CdPtGeO5 in C2/c, Cd vacancy, in equilibrium with the phases into which the crystal would decompose by r2SCAN with HSE06 band edges (remark: further charges may be stable) => formation energy with Fermi level at valence band top (charge -1) 2.12 eV, formation energy with Fermi level at valence band top (charge -2) 3.05 eV
MgMo3S4 in P-1, O(S) center, 2i site at (0.4, 0.21, 0.14), under the growth conditions most favorable for the defect by r2SCAN with HSE06 band edges => formation energy with Fermi level at valence band top (charge 0) 1.20 eV, formation energy with Fermi level at valence band top (charge -1) 3.25 eV, formation energy with Fermi level at valence band top (charge -2) 5.56 eV
LiMg2RuH7 in P63/mmc, Mg on Li's site, in equilibrium with the phases into which the crystal would decompose by r2SCAN with HSE06 band edges => formation energy with Fermi level at valence band top (charge +1) -3.14 eV, formation energy with Fermi level at valence band top (charge 0) 1.36 eV
InAsS3 in Cmc2_1, F(S) center, Wyckoff position 4a at (0, 0.41, 0.32), chemical potentials most favourable to the defect by r2SCAN+rVV10 with HSE06 band edges => formation energy with Fermi level at valence band top (charge +1) -0.29 eV, formation energy with Fermi level at valence band top (charge -1) 1.78 eV
Zn2SnO4 in Cmmm, H(i) center, Δμ at the growth limit of lowest defect ΔH_f by r2SCAN with HSE06 band edges => formation energy with Fermi level at valence band top (charge +1) -2.19 eV, formation energy with Fermi level at valence band top (charge 0) 0.28 eV
Ba3Sr3Sb2N2 in P6_3/mmc, H(i) center, Δμ at the growth limit of lowest defect ΔH_f by r2SCAN+rVV10 with HSE06 band edges => formation energy with Fermi level at valence band top (charge -1) 1.85 eV
ZnAu2F8 in P21/c, interstitial Au, in the growth that favours it most by r2SCAN with HSE06 band edges => formation energy with Fermi level at valence band top (charge +1) -0.21 eV, formation energy with Fermi level at valence band top (charge 0) 2.51 eV, formation energy with Fermi level at valence band top (charge -1) 5.71 eV
CaV2O6 in C2/m, interstitial V, in the growth that favours it most by r2SCAN with HSE06 band edges => formation energy with Fermi level at valence band top (charge +5) -8.43 eV, formation energy with Fermi level at valence band top (charge 0) 2.64 eV, formation energy with Fermi level at valence band top (charge -1) 6.20 eV